Compound	Space group	Theory	Result
Ag4Br3Cl	Pm-3m	PBEsol	directionally averaged linear coefficient of thermal expansion (CTE) at 300 K 29.86 10⁻⁶/K; Grüneisen parameter at 300 K 2.615; constant-pressure heat capacity (Cp) at 300 K 210.24 J/(mol K); entropy at 298.15 K 409.52 J/(mol K)
S3Sr	No. 7	PET-OMAD, quasi-harmonic to first order, at constant pressure (on a structure that the potential relaxed and DFT didn't)	MLIP-predicted specific heat at constant pressure at 300 K 92.4 J/(mol K)